Compound & Space group & Theory & Result \\
\hline
Rb2KCdBr5 & I4/mcm & r2SCAN+rVV10 & average Bader volume of Rb 27.1 Å3; average Bader volume of K 25.0 Å3; average Bader volume of Cd 20.3 Å3; average Bader volume of Br 42.0 Å3 \\
pentlandite-type Co8PdS8 & - & r2SCAN meta-GGA & average Bader volume of Co 10.7 Å3; average Bader volume of Pd 15.7 Å3; average Bader volume of S 18.0 Å3 \\
LaMoO4 & Cmcm & r2SCAN+U & average Bader volume of La 18.2 Å3; average Bader volume of Mo 11.2 Å3; average Bader volume of O 15.5 Å3 \\
La2Pd2Si & Immm & r2SCAN meta-GGA & average Bader volume of La 22.1 Å3; average Bader volume of Pd 21.8 Å3; average Bader volume of Si 23.7 Å3 \\
MnP4O11 & P21/c & r2SCAN+U & average Bader volume of Mn 9.9 Å3; average Bader volume of P 3.0 Å3; average Bader volume of O 17.0 Å3 \\
BaNiIrP2 & I-4m2 & r2SCAN meta-GGA & average Bader volume of Ba 25.5 Å3; average Bader volume of Ni 11.9 Å3; average Bader volume of Ir 19.6 Å3; average Bader volume of P 19.7 Å3 \\
WRu5Si4 & P4/mmm & r2SCAN meta-GGA & average Bader volume of W 14.7 Å3; average Bader volume of Ru 15.2 Å3; average Bader volume of Si 9.3 Å3 \\
Y2Ni4Ga3 & Cmce & r2SCAN meta-GGA & average Bader volume of Y 14.8 Å3; average Bader volume of Ni 15.6 Å3; average Bader volume of Ga 15.8 Å3 \\
LaOs2 & P63/mmc & r2SCAN meta-GGA & average Bader volume of La 18.5 Å3; average Bader volume of Os 19.5 Å3 \\
FrAuNpTe3 & Cmcm & r2SCAN+rVV10 & average Bader volume of Fr 42.4 Å3; average Bader volume of Au 26.3 Å3; average Bader volume of Np 21.8 Å3; average Bader volume of Te 41.5 Å3 \\
FeSbO2Br & P21 & r2SCAN+U+rVV10 & average Bader volume of Fe 11.0 Å3; average Bader volume of Sb 19.1 Å3; average Bader volume of O 12.8 Å3; average Bader volume of Br 29.9 Å3 \\
ordered In0.5Ga0.5 & P21/m & r2SCAN meta-GGA & average Bader volume of In 24.2 Å3; average Bader volume of Ga 20.7 Å3 \\